Calculated properties

r²SCAN+U+rVV10 predicts that a (110) slab of B₂F₈Fe (C2/m) (F-terminated, with F and B beneath) has a vertical relaxation of surface fluorine (negative towards the centre of the slab) of -0.01 Å.